- Ru3As7P5 [P1]: HSE06 cell volume V (15 atoms) 260.1 Å³
- auricupride (AuCu3): PET-OMAD-S (machine-learned potential) cell volume V (Z = 1) 51.11 Å³, volume per atom 12.78 Å³
- SnSiO4 [I41/a]: optB88-vdW cell volume V 247.5 Å³, number of formula units Z 4
- carbon [#148]: PET-OMAD-S (machine-learned potential) cell volume V (hexagonal axes) 133.4 Å³, number of atoms in the cell 24
- Au4Cu [#166]: PET-MAD-S 1.6 (machine-learned potential) cell volume V (hexagonal axes) 250.5 Å³, number of formula units Z 3, volume per atom 16.70 Å³
- AuHo2NiSb2 [#115]: PBEsol cell volume V 134.0 Å³, number of formula units Z 1
- NaTl-type InLi: MACE-MPA-0 (machine-learned potential) cell volume V (16 atoms) 325.1 Å³, volume per atom 20.32 Å³
- AgBa2NbO6 [#87]: r²SCAN+rVV10 cell volume V 285.6 Å³, number of atoms in the cell 20
- Ba2NiCdC6 [Fm-3m]: PBEsol cell volume V 608.3 Å³, number of formula units Z 4
- C5Nb2Ta2Ti [#8]: PBE cell volume V (Z = 2) 221.1 Å³
- Ge4Pd4Y3 [#71]: r2SCAN cell volume V 410.3 Å³, number of atoms in the cell 22
- CeRuSn [#12]: PBEsol cell volume V (12 atoms) 264.9 Å³
- BiLaO3 [#12]: N12 cell volume V 359.1 Å³, number of formula units Z 4, volume per atom 17.96 Å³
- MoNb2Ti [#216]: rSCAN cell volume V (Z = 4) 269.3 Å³, volume per atom 16.83 Å³
- Be2Cd2STe3 [#25]: PBEsol cell volume V 202.5 Å³, number of formula units Z 1
- Be2Pt3Th [#191]: PBEsol cell volume V 90.90 Å³, number of atoms in the cell 6